{"formula": "WCu2Al", "sg": "P4/mmm", "xc": "HSE06", "lowest zone-centre optic mode frequency (negative when imaginary) [cm-1]": 132.0}
{"formula": "FeV2Se4", "sg": "C2/m", "xc": "r²SCAN", "V_zz at the Fe nucleus [×10²¹ V/m²]": -5.98, "electric field gradient asymmetry η at the iron nucleus": 0.82, "V_zz at the V nucleus [×10²¹ V/m²]": -2.16, "electric field gradient asymmetry η at the vanadium nucleus": 0.45, "magnitude of the V quadrupole coupling constant [MHz]": 2.72, "maximum vanadium nuclear quadrupole resonance (NQR) frequency [MHz]": 0.571}
{"formula": "SnV3O8", "sg": "Cm", "xc": "r2SCAN+U", "elastic stiffness C46 [GPa]": -8.5}
{"formula": "AlVMoO7", "sg": "Pnma", "case": "at T = 300 K", "xc": "r²SCAN", "κ-weighted median phonon group velocity for transport along the most conductive direction [km s⁻¹]": 3.2, "median heat-carrier lifetime in the most thermally conductive direction [ps]": 2.1}
{"formula": "RbCdMnCl5", "sg": "C2/c", "xc": "r2SCAN+U+rVV10", "number of electrons in occupied 4p states per Rb atom": 6.0, "occupied Rb 4p band center relative to the valence band maximum [eV]": -8.72, "number of electrons in occupied 4d states per Cd atom": 10, "occupied Cd 4d band center relative to the valence band maximum [eV]": -6.84, "number of electrons in occupied 3d states per Mn atom": 5.2, "occupied Mn 3d band center relative to the valence band maximum [eV]": -2.35}
{"formula": "In3O4", "sg": "Cc", "case": "no spin", "xc": "r²SCAN", "formation energy from the elements [eV/atom]": -1.72}
{"formula": "La2OCl4", "sg": "P21/m", "xc": "r²SCAN", "total magnetic moment per atom [μB/atom]": 0.00}
{"formula": "SrBi(BO3)2", "sg": "C2/c", "xc": "r²SCAN", "remark": "has imaginary modes; without LO-TO splitting", "ω_max(Γ) [cm-1]": 1288}
{"formula": "CuNi2InSb", "sg": "P3m1", "xc": "HSE06", "computed VBM–CBM gap [eV]": 0.00}
{"formula": "Pb2HfZrO6", "sg": "R3", "xc": "PBEsol", "remark": "doubtful: the cell may not be fully relaxed", "orientationally averaged electronic relative permittivity ε_r,∞": 5.162}
{"formula": "La4FeOS6", "sg": "P63mc", "xc": "r²SCAN", "V_zz at the Fe nucleus [×10²¹ V/m²]": 15.4, "electric field gradient asymmetry η at the iron nucleus": 0.02, "V_zz at the O nucleus [×10²¹ V/m²]": 0.78, "electric field gradient asymmetry η at the oxygen nucleus": 0.18, "magnitude of the O quadrupole coupling constant [MHz]": 0.484, "maximum oxygen nuclear quadrupole resonance (NQR) frequency [MHz]": 0.144}
{"formula": "YAuGeS3", "sg": "Cmcm", "xc": "r2SCAN shifted to the HSE06 gap", "computed absorption onset relative to the band gap [eV]": 0.70, "lowest photon energy with direct absorption coefficient α_dir ≥ 10 μm⁻¹ [eV]": 2.31, "absorption coefficient at 589 nm from direct transitions [per μm]": 1.1, "photovoltaic efficiency limit of a 0.5 μm film from direct optical transitions [%]": 16.1}
{"formula": "LaPd3S4", "sg": "Pm-3n", "xc": "r²SCAN", "CIE 1976 lightness": 68, "CIELAB red-green coordinate a*": 3, "CIELAB yellow-blue coordinate b*": 1, "chroma (C*_ab)": 3}
{"formula": "La3Ta0.5Sb0.5O7", "sg": "Cmcm", "case": "chemically disordered alloy", "xc": "HSE06", "E_c(k ≈ (0, 0.31, 0)) − E_VBM [eV]": 5.25, "E_c(k ≈ (0.67, 0, 0)) − E_VBM [eV]": 5.31}
{"formula": "LiCa2PuS4", "sg": "P2/m", "xc": "r2SCAN shifted to the HSE06 gap", "zero-frequency electronic refractive index": 2.31, "electronic dielectric constant": 5.33, "real part of the complex refractive index at 589 nm": 2.44, "long-wavelength birefringence": 0.142, "birefringence (λ = 589 nm)": 0.147, "lowest photon energy with direct absorption coefficient α_dir ≥ 1 μm⁻¹ [eV]": 1.71}
{"formula": "NdRu4B4", "sg": "I41/acd", "xc": "r²SCAN", "CIE 1976 lightness": 80, "CIELAB red-green coordinate a*": 0.00, "CIELAB yellow-blue coordinate b*": 3, "chroma (C*_ab)": 3}
{"formula": "Ag3SbS4", "sg": "Pmn21", "xc": "r²SCAN", "formation energy from the elements [eV/atom]": -0.18}
{"formula": "La5BiTe4", "sg": "I4/mmm", "xc": "r2SCAN+rVV10", "plasma energy ħω_p [eV]": 4.21, "square root of the mean-square Fermi velocity [×10⁵ m/s]": 6.35, "resistivity–mean free path product (ρλ) [×10⁻¹⁶ Ω m²]": 18.4, "ω_p,min [eV]": 3.91, "maximum plasma frequency [eV]": 4.34, "ρ × λ (best axis) [×10⁻¹⁶ Ω m²]": 16.9}
{"formula": "CrFe3B2", "sg": "Fmm2", "xc": "r²SCAN", "N(E_F) [per eV per atom]": 0.56}
{"formula": "SrMn2F6", "sg": "C2/m", "xc": "r2SCAN+U", "electron effective mass m* [m_e]": 0.59}
{"formula": "Fe2Co", "sg": "I4/mmm", "xc": "r²SCAN", "total magnetic moment per atom [μB/atom]": 2.48}
{"formula": "In3AsS2", "sg": "Immm", "xc": "LDA", "average DOS within approximately ±0.2 eV of the Fermi level [states/eV per atom]": 0.268}
{"formula": "MnAl2Se3S", "sg": "P1", "case": "at T = 300 K", "xc": "r²SCAN", "single-grain lattice thermal conductivity κ_l (a axis, 100 nm grain) [W m⁻¹ K⁻¹]": 3.2, "intragrain lattice thermal conductivity along b for a grain size of 100 nm [W m⁻¹ K⁻¹]": 3.3, "κ_L along c in a single 100 nm grain [W m⁻¹ K⁻¹]": 4.0}
{"formula": "Rh3ZnGa2", "sg": "P-3m1", "xc": "r²SCAN", "ρλ product along the least favorable axis [×10⁻¹⁶ Ω m²]": 22.5}